Calculated properties

* BaLuMn<sub>2</sub>O<sub>6</sub> (space group Cmmm, #65): r²SCAN (remark: another spin order may be lower) total magnetic moment 7.0 μB/formula unit
* La<sub>3</sub>P<sub>2</sub>S (space group Immm, #71): r2SCAN+rVV10 total magnetic moment 0.00 μB/formula unit
* MnFeO<sub>2</sub>(OH)<sub>2</sub> (space group Pmn2<sub>1</sub>, #31): r²SCAN total magnetic moment 0.00 μB/formula unit
* GdNbO4 (space group I41/a): PBEsol+SOC (remark: other calculations of this phase find no net moment) total magnetic moment 6.95 μB/formula unit